Simulation summary

Zn₃Ir₂MgGe₂ [P3m1]
functional: r2SCAN meta-GGA
average atomic basin volume of magnesium from Bader analysis: 5.6 Å³
average atomic basin volume of iridium from Bader analysis: 23.3 Å³
average atomic basin volume of zinc from Bader analysis: 13.8 Å³
average atomic basin volume of germanium from Bader analysis: 16.4 Å³

InZnPdNi [F4̄3m]
functional: r2SCAN meta-GGA
ε′(633 nm): -1.1
imaginary part of the dielectric function at 633 nm: 9.1

Zn₄AgRh [C2/m]
functional: r2SCAN meta-GGA
abs. cross section per particle volume (small sphere in water, 400–700 nm): 18 μm²/μm³
abs. cross section per particle volume (small sphere in water, 700–1350 nm): 4.7 μm²/μm³

InMgAgF₆ [P4₂nm]
functional: r2SCAN meta-GGA
remark: signs depend on the cell's orientation
electronic part of the linear electro-optic coefficient r51: 0.54 pm/V
electronic part of the linear electro-optic coefficient r33: -0.24 pm/V
electronic part of the linear electro-optic coefficient r13: 0.56 pm/V

Ba5Ga2Bi [I4/mcm]
functional: r2SCAN meta-GGA
slope of ln(magnetic moment) vs. ln(volume): 0.64
bulk modulus: 22.0 GPa

CdLiRbO₂ [P3m1]
functional: DFT (PBEsol)
conduction-band effective mass: 0.27 m0

TiLi₅P₃ [C2/c]
functional: HSE06 hybrid DFT
computed direct gap Eg^dir: 1.50 eV
computed fundamental gap including spin–orbit effects: 1.26 eV

YBiO3 [Pnma], F on O's site, site 8d at 0.18 0.57 0.66
functional: HSE06 hybrid DFT
transition level ε(+/-) measured from the VBM: 2.81 eV
transition level ε(+/-) measured down from the CBM: 1.13 eV

NaTlIrF6 [P-31c]
functional: r2SCAN meta-GGA
magnetization: 0.071 T

Zr2N2S [P-3m1], electrons
functional: HSE06 + spin-orbit coupling
Seebeck coefficient S at T = 900 K and doping concentration 1e+18 cm⁻³: -591 μV/K
Seebeck coefficient S at T = 900 K and doping concentration 1e+19 cm⁻³: -394 μV/K
Seebeck coefficient S at T = 900 K and doping concentration 1e+20 cm⁻³: -205 μV/K
Seebeck coefficient S at T = 900 K and doping concentration 1e+21 cm⁻³: -65 μV/K

C14H11FN2OS [P-1]
functional: r²SCAN+rVV10
average atomic basin volume of carbon from Bader analysis: 10.3 Å³
average atomic basin volume of hydrogen from Bader analysis: 5.9 Å³
average atomic basin volume of oxygen from Bader analysis: 17.6 Å³
average atomic basin volume of nitrogen from Bader analysis: 13.1 Å³
average atomic basin volume of sulfur from Bader analysis: 30.7 Å³
average atomic basin volume of fluorine from Bader analysis: 16.2 Å³

alpha-Zr₂O₉P₂, at 600 kelvin
functional: r2SCAN meta-GGA
median group velocity vg of the heat carriers in the direction of maximum thermal conductivity: 2.9 km/s
median relaxation time of heat-carrying phonons along the highest-κ direction: 1.1 ps

NpPaMg₂O₈ [Cmmm]
functional: r2SCAN meta-GGA
⟨q_Bader⟩(Mg): 1.78 e
⟨q_Bader⟩(Pa): 2.97 e
⟨q_Bader⟩(Np): 2.95 e
⟨q_Bader⟩(O): -1.18 e

HgCd₂MgTe₄ [P4̄2m], under 3 GPa pressure
functional: HSE06 hybrid DFT
lowest optical-branch frequency at the BZ center (negative for an imaginary mode): 19.63 1/cm

Ga₃Co₂La₃O₁₂ [Ia3̄d]
functional: r2SCAN meta-GGA
bulk elastic modulus: 167 GPa

OsPr₃ [Pnma]
functional: r2SCAN meta-GGA
elastic constant C11: 88.7 GPa
elastic constant C12: 39.4 GPa
elastic constant C13: 40.4 GPa
elastic constant C22: 65.8 GPa
elastic constant C23: 35.3 GPa
elastic constant C33: 64.1 GPa

MgIn5 [P4/mmm]
functional: r2SCAN meta-GGA
atomic volume: 25.2 Å³/atom

Sn₂HgMgP₄ [I4̄], Hg on the Mg site, under the most favorable growth conditions for the defect
functional: r²SCAN+rVV10 with HSE06 band edges
midgap formation energy: 0.16 eV

SrY2Si2S8 [Cc]
functional: r2SCAN meta-GGA
shear modulus: 14.5 GPa
elastic modulus (E): 39.4 GPa
Poisson ratio: 0.35
theoretical density: 3.20 g/cc
bulk modulus: 43.9 GPa
universal anisotropy index A^U: 1.4

TmPm₂Li₃Se₆ [C2/m]
functional: r2SCAN meta-GGA
conduction-band effective mass: 0.45 m0

PuCd₂NaO₆ [R3]
functional: r2SCAN meta-GGA
electron effective mass in the ab plane: 3.1 m0

ZnCdGe₂P₄ [I4̄]
functional: r2SCAN meta-GGA
ω_max: 399 1/cm
maximum ωLO(Γ): 399 1/cm
average phonon frequency: 233 1/cm
Debye temperature θD from the average phonon frequency: 446 K
width of the largest phonon bandgap: 54 1/cm
zero-point energy (ZPE): 43.2 meV per atom

Ca2NF [R-3m]
functional: r²SCAN shifted to the HSE06 gap
refractive index extrapolated to infinite wavelength: 2.01
ε_inf: 4.03
index of refraction n for 589 nm light: 2.10
Δn (long-wavelength limit): 0.002
refractive-index anisotropy at 589 nm: 0.008
Abbe coefficient: 13

AlTiHf₂ [Pmma]
functional: r2SCAN meta-GGA
computed fundamental gap including spin–orbit effects: 0.00 eV

(001) PdSr₂ surface [Pnma], film 9.6 angstroms in thickness
functional: r²SCAN+SOC
average DOS within approximately ±0.4 eV of the Fermi level: 0.646 states/eV per atom

PtPdRh [P3m1]
functional: r2SCAN meta-GGA
bulk resistivity times mean free path along the axis where the product is largest: 6.62 ×10⁻¹⁶ Ω m²
transport spin polarization: 1 %

Y₅Sb₄Te [I4/m]
functional: r²SCAN+rVV10
bulk elastic modulus: 67 GPa

La3AgAl3Sn2 [P-62m]
functional: r2SCAN meta-GGA
imaginary part of the interband dielectric function at 0.5 eV: 27
imaginary part of the interband dielectric function at 0.75 eV: 23
imaginary part of the interband dielectric function at 1 eV: 38
imaginary part of the interband dielectric function at 1.25 eV: 37
imaginary part of the interband dielectric function at 1.5 eV: 29
imaginary part of the interband dielectric function at 2 eV: 27

FrGeAt₃ [R3m]
functional: r²SCAN+rVV10
Vzz at the At nucleus: 108 ×10²¹ V/m²
EFG asymmetry parameter η at the At site: 0.04

Bi₂CaO₆ [P3̄1m]
functional: MN15
computed minimum direct energy gap: 4.713 eV

cubic NiAl(110)/rhombohedral Ga₇Te₁₀(011̄2)
functional: r²SCAN+rVV10
shortest interatomic distance across the interface: 2.27 Å
potential step due to the interface dipole: 0.115 eV

Rh₃B [Cmcm]
functional: r2SCAN meta-GGA
abs. cross section per particle volume (small sphere in water, 400–700 nm): 13 μm²/μm³
abs. cross section per particle volume (small sphere in water, 700–1350 nm): 3.1 μm²/μm³